r2SCAN predicts that CsAuC2 (space group P42/mmc) has a direction-averaged hole mass mh (harmonic mean) of 0.777 m₀.
HLE17 predicts that Hf5SSe9 (space group P3m1) has a direction-averaged hole mass mh (harmonic mean) of 0.336 m₀.
HISS gives LiCo2GaO4 (space group I-42m) (remark: not the ground state) a direction-averaged hole mass mh (harmonic mean) of 1.193 m₀ and a largest single-site spin moment (m_max) of 2.617 Bohr magnetons.
HSE06+D3(BJ) gives C4H10N2O4 (space group Pccn) (ε_biax = -2% in the (010) plane) (remark: doubtful) a direction-averaged hole mass mh (harmonic mean) of 7.229 m₀.
PBEsol+D3(BJ) predicts that diindium trioxide (space group C2/m) has a direction-averaged hole mass mh (harmonic mean) of 1.208 m₀.
MS2 predicts that BaSrZr2O6 (space group Imm2) (remark: doubtful) has a direction-averaged hole mass mh (harmonic mean) of 2.344 m₀.
MS-B86bl predicts that In2SeS (space group P2/m) has a direction-averaged hole mass mh (harmonic mean) of 0.274 m₀.
PBEsol gives MgAg2ZrSe4 (space group I-4) a direction-averaged hole mass mh (harmonic mean) of 1.026 m₀.